According to r2SCAN, YSb3O9 (space group Cmcm) has a single-crystal elastic constant C11 of 329 GPa, a single-crystal elastic constant C12 of 58.3 GPa, a single-crystal elastic constant C13 of 50.5 GPa, a single-crystal elastic constant C22 of 283 GPa, a single-crystal elastic constant C23 of 108 GPa and a single-crystal elastic constant C33 of 325 GPa.
According to r2SCAN, Ti2IrN (space group R-3m) has a single-crystal elastic constant C11 of 458 GPa, a single-crystal elastic constant C12 of 118 GPa, a single-crystal elastic constant C13 of 157 GPa, a single-crystal elastic constant C33 of 515 GPa, a single-crystal elastic constant C44 of 72.4 GPa and a single-crystal elastic constant C14 of 48.2 GPa.
At the r²SCAN+U and HSE06 level, PbNi(SeO3)2 (space group Cmc21) shows a single-crystal elastic constant C44 of 13.9 GPa, a single-crystal elastic constant C55 of 19.7 GPa and a single-crystal elastic constant C66 of 41.8 GPa.
According to r2SCAN, Hf3TaFe8 (space group R3m) has a single-crystal elastic constant C11 of 307 GPa, a single-crystal elastic constant C12 of 97.9 GPa, a single-crystal elastic constant C13 of 88.8 GPa, a single-crystal elastic constant C33 of 318 GPa, a single-crystal elastic constant C44 of 95.3 GPa and a single-crystal elastic constant C14 of -13.1 GPa.
According to r2SCAN, Ba4RhIr2O10 (space group Cmc21) has a single-crystal elastic constant C11 of 176 GPa, a single-crystal elastic constant C12 of 70.2 GPa, a single-crystal elastic constant C13 of 71.6 GPa, a single-crystal elastic constant C22 of 200 GPa, a single-crystal elastic constant C23 of 71.7 GPa and a single-crystal elastic constant C33 of 155 GPa.
According to r2SCAN, AuRhO2 (space group P63/mmc) has a single-crystal elastic constant C11 of 251 GPa, a single-crystal elastic constant C12 of 119 GPa, a single-crystal elastic constant C13 of 156 GPa, a single-crystal elastic constant C33 of 392 GPa and a single-crystal elastic constant C44 of 30.2 GPa.
According to r2SCAN, NaSb5O8 (space group P-1) has a single-crystal elastic constant C45 of -0.1 GPa, a single-crystal elastic constant C46 of -4.4 GPa and a single-crystal elastic constant C56 of 1.1 GPa.
At the r2SCAN level, NbFeNiRu (space group Pmmm) shows a single-crystal elastic constant C44 of 120 GPa, a single-crystal elastic constant C55 of 127 GPa and a single-crystal elastic constant C66 of 132 GPa.
At the r²SCAN+U+rVV10 level, NaVCl4 (space group C2/c) shows a single-crystal elastic constant C44 of 8.0 GPa, a single-crystal elastic constant C55 of 12.0 GPa, a single-crystal elastic constant C66 of 10.6 GPa, a single-crystal elastic constant C15 of -8.4 GPa, a single-crystal elastic constant C25 of -5.2 GPa and a single-crystal elastic constant C35 of -15.5 GPa.
According to r2SCAN, Mo2NiP3 (space group C2/m) has a single-crystal elastic constant C11 of 377 GPa, a single-crystal elastic constant C12 of 127 GPa, a single-crystal elastic constant C13 of 120 GPa, a single-crystal elastic constant C22 of 268 GPa, a single-crystal elastic constant C23 of 147 GPa and a single-crystal elastic constant C33 of 374 GPa.
According to r2SCAN, NbPd2Zn (space group P4/mmm) has a single-crystal elastic constant C11 of 301 GPa, a single-crystal elastic constant C12 of 98.3 GPa, a single-crystal elastic constant C13 of 155 GPa, a single-crystal elastic constant C33 of 233 GPa, a single-crystal elastic constant C44 of 106 GPa and a single-crystal elastic constant C66 of 49.5 GPa.
At the r2SCAN level, CrPtGa (space group Cm) shows a single-crystal elastic constant C11 of 190 GPa, a single-crystal elastic constant C12 of 137 GPa, a single-crystal elastic constant C13 of 90.6 GPa, a single-crystal elastic constant C22 of 229 GPa, a single-crystal elastic constant C23 of 128 GPa and a single-crystal elastic constant C33 of 235 GPa.
According to r²SCAN+rVV10, C14H16N2O2S (space group P-1) has a single-crystal elastic constant C11 of 36.2 GPa, a single-crystal elastic constant C12 of 7.8 GPa, a single-crystal elastic constant C13 of 8.4 GPa, a single-crystal elastic constant C22 of 28.6 GPa, a single-crystal elastic constant C23 of 8.1 GPa and a single-crystal elastic constant C33 of 20.8 GPa.
At the r2SCAN level, Mn4Zn5 (space group I4/mmm) shows a single-crystal elastic constant C11 of 185 GPa, a single-crystal elastic constant C12 of 21.4 GPa, a single-crystal elastic constant C13 of 61.2 GPa, a single-crystal elastic constant C33 of 139 GPa, a single-crystal elastic constant C44 of 71.0 GPa and a single-crystal elastic constant C66 of 38.9 GPa.
According to r²SCAN+rVV10, C2H5IN6PbS (space group P21/c) has a single-crystal elastic constant C46 of -1.0 GPa.
At the r2SCAN level, Hf6IrSb2 (space group P-62m) shows a single-crystal elastic constant C11 of 231 GPa, a single-crystal elastic constant C12 of 106 GPa, a single-crystal elastic constant C13 of 90.8 GPa, a single-crystal elastic constant C33 of 205 GPa and a single-crystal elastic constant C44 of 91.0 GPa.
At the r²SCAN+rVV10 level, MoTe2 (space group P21/m) shows a single-crystal elastic constant C11 of 151 GPa, a single-crystal elastic constant C12 of 39.7 GPa, a single-crystal elastic constant C13 of 18.7 GPa, a single-crystal elastic constant C22 of 117 GPa, a single-crystal elastic constant C23 of 25.0 GPa and a single-crystal elastic constant C33 of 29.2 GPa.
According to r2SCAN, Hf2Ni2InBi (space group I-42d) has a single-crystal elastic constant C11 of 241 GPa, a single-crystal elastic constant C12 of 71.3 GPa, a single-crystal elastic constant C13 of 70.1 GPa, a single-crystal elastic constant C33 of 235 GPa, a single-crystal elastic constant C44 of 69.1 GPa and a single-crystal elastic constant C66 of 69.2 GPa.
According to r2SCAN, LuNiC2 (space group Amm2) has a single-crystal elastic constant C44 of 146 GPa, a single-crystal elastic constant C55 of 93.6 GPa and a single-crystal elastic constant C66 of 88.1 GPa.
According to r2SCAN, Zn(IO3)2 (space group P21) has a single-crystal elastic constant C44 of 25.7 GPa, a single-crystal elastic constant C55 of 26.5 GPa, a single-crystal elastic constant C66 of 18.1 GPa, a single-crystal elastic constant C15 of 0.6 GPa, a single-crystal elastic constant C25 of -0.8 GPa and a single-crystal elastic constant C35 of -1.5 GPa.
According to r2SCAN, Sc4As2SeS (space group P2/m) has a single-crystal elastic constant C44 of 74.7 GPa, a single-crystal elastic constant C55 of 74.5 GPa, a single-crystal elastic constant C66 of 61.6 GPa, a single-crystal elastic constant C15 of -20.1 GPa, a single-crystal elastic constant C25 of 18.0 GPa and a single-crystal elastic constant C35 of -0.4 GPa.
At the r²SCAN+U level, Ba2V3O9 (space group P21) shows a single-crystal elastic constant C11 of 57.1 GPa, a single-crystal elastic constant C12 of 51.9 GPa, a single-crystal elastic constant C13 of 22.2 GPa, a single-crystal elastic constant C22 of 118 GPa, a single-crystal elastic constant C23 of 46.4 GPa and a single-crystal elastic constant C33 of 128 GPa.
At the r²SCAN+rVV10 level, Mg2HgTe3 (space group Cc) shows a single-crystal elastic constant C44 of 11.3 GPa, a single-crystal elastic constant C55 of 11.4 GPa, a single-crystal elastic constant C66 of 15.0 GPa, a single-crystal elastic constant C15 of 5.0 GPa, a single-crystal elastic constant C25 of -5.3 GPa and a single-crystal elastic constant C35 of -0.2 GPa.
At the r2SCAN level, SrAu3In3 (space group Pmmn) shows a single-crystal elastic constant C11 of 110 GPa, a single-crystal elastic constant C12 of 63.2 GPa, a single-crystal elastic constant C13 of 56.0 GPa, a single-crystal elastic constant C22 of 86.5 GPa, a single-crystal elastic constant C23 of 54.1 GPa and a single-crystal elastic constant C33 of 114 GPa.
At the r²SCAN+rVV10 level, Ba3Zn2Bi2Sb2 (space group C2/m) shows a single-crystal elastic constant C11 of 62.8 GPa, a single-crystal elastic constant C12 of 22.9 GPa, a single-crystal elastic constant C13 of 15.5 GPa, a single-crystal elastic constant C22 of 59.8 GPa, a single-crystal elastic constant C23 of 32.2 GPa and a single-crystal elastic constant C33 of 58.2 GPa.
At the r²SCAN+rVV10 level, Ba2MgSe3 (space group Pnma) shows a single-crystal elastic constant C11 of 62.5 GPa, a single-crystal elastic constant C12 of 30.8 GPa, a single-crystal elastic constant C13 of 26.9 GPa, a single-crystal elastic constant C22 of 76.1 GPa, a single-crystal elastic constant C23 of 24.9 GPa and a single-crystal elastic constant C33 of 69.6 GPa.
At the r2SCAN level, MgTaRhIr (space group I-4m2) shows a single-crystal elastic constant C11 of 317 GPa, a single-crystal elastic constant C12 of 162 GPa, a single-crystal elastic constant C13 of 181 GPa, a single-crystal elastic constant C33 of 321 GPa, a single-crystal elastic constant C44 of 118 GPa and a single-crystal elastic constant C66 of 142 GPa.
According to r²SCAN+rVV10, SrCuCrTe3 (space group Cmcm) has a single-crystal elastic constant C11 of 99.8 GPa, a single-crystal elastic constant C12 of 42.0 GPa, a single-crystal elastic constant C13 of 21.4 GPa, a single-crystal elastic constant C22 of 63.3 GPa, a single-crystal elastic constant C23 of 27.7 GPa and a single-crystal elastic constant C33 of 90.0 GPa.
At the r2SCAN level, La2Pt3Ga2 (space group Cmcm) shows a single-crystal elastic constant C11 of 165 GPa, a single-crystal elastic constant C12 of 80.9 GPa, a single-crystal elastic constant C13 of 94.0 GPa, a single-crystal elastic constant C22 of 172 GPa, a single-crystal elastic constant C23 of 83.4 GPa and a single-crystal elastic constant C33 of 113 GPa.
According to r²SCAN+rVV10, C6H6N2S (space group P21/c) has a single-crystal elastic constant C11 of 27.9 GPa, a single-crystal elastic constant C12 of 6.0 GPa, a single-crystal elastic constant C13 of 8.9 GPa, a single-crystal elastic constant C22 of 20.3 GPa, a single-crystal elastic constant C23 of 13.0 GPa and a single-crystal elastic constant C33 of 13.4 GPa.
According to r²SCAN+U, CoF3 (space group C2/c) has a single-crystal elastic constant C44 of 54.9 GPa, a single-crystal elastic constant C55 of 59.0 GPa, a single-crystal elastic constant C66 of 19.4 GPa, a single-crystal elastic constant C15 of 29.5 GPa, a single-crystal elastic constant C25 of -27.0 GPa and a single-crystal elastic constant C35 of 0.3 GPa.
At the r²SCAN+rVV10 level, Cs4Th2(P2S6)3 (space group P-1) shows a single-crystal elastic constant C44 of 13.3 GPa, a single-crystal elastic constant C55 of 8.1 GPa, a single-crystal elastic constant C66 of 11.1 GPa, a single-crystal elastic constant C14 of 0.6 GPa, a single-crystal elastic constant C15 of -1.0 GPa and a single-crystal elastic constant C16 of -1.4 GPa.